DFT results

## C-type Sc₂O₃, zirconium incorporated on the scandium sublattice paired with hydrogen in an interstitial position (Zr_Sc–Hᵢ)
HSE06 hybrid DFT results
remark: shallow levels aren't counted
maximum stable defect charge q: 2 e
lowest stable net charge: -2 e

## wurtzite ZnO (space group P63mc), vacancy of O next to a vacancy of Zn
HSE06 hybrid DFT results
remark: shallow levels aren't counted
maximum stable defect charge q: 2 e
lowest stable net charge: 0 e

## β-Ga₂O₃ (space group C2/m), indium incorporated on the gallium sublattice paired with magnesium incorporated on the gallium sublattice (In_Ga–Mg_Ga)
HSE06 hybrid DFT results
remark: shallow levels aren't counted
maximum stable defect charge q: 1 e
lowest stable net charge: -1 e

## monoclinic HfO2 (space group P21/c), Zr on Hf's site next to interstitial Li
HSE06 hybrid DFT results
remark: shallow levels aren't counted
maximum stable defect charge q: 1 e

## HfSiO4 (space group I41/amd), La on Hf's site next to Si on Hf's site
HSE06 hybrid DFT results
remark: shallow levels aren't counted
maximum stable defect charge q: 2 e
lowest stable net charge: -3 e